Si0.81Sr0.19O0.943N0.578 glass was studied in DFT-r2SCAN (remark: a learned potential made the glass), where its static dielectric constant equals 7.703.
Within DFT-r2SCAN, 85.7HfO2–14.3Lu2O3 glass (mol%) (remark: a learned potential made the glass) is found to have a static dielectric constant of 18.259.
Within DFT-r2SCAN, Ge12Se88 glass (remark: a learned potential made the glass) is found to have a static dielectric constant of 7.643.
Within DFT-r2SCAN, Zr0.85La0.15O1.4N0.35 glass (remark: a learned potential made the glass) is found to have a static dielectric constant of 27.4.
59.5ZnO–32.4SnO2–8.1Ga2O3 glass (mol%) was studied in DFT-r2SCAN (remark: a learned potential made the glass), where its static dielectric constant equals 13.818.
28.2Al2O3–43.6ZrO2–28.2HfO2 glass (mol%) was studied in DFT-r2SCAN (remark: a learned potential made the glass), where its static dielectric constant equals 16.104.
58.2SnO2–24.1In2O3–17.7Ga2O3 glass (mol%) was studied in DFT-r2SCAN (remark: a learned potential made the glass), where its static dielectric constant equals 13.669.
Ge37As30S33 glass was studied in DFT-r2SCAN (remark: a learned potential made the glass), where its static dielectric constant equals 16.359.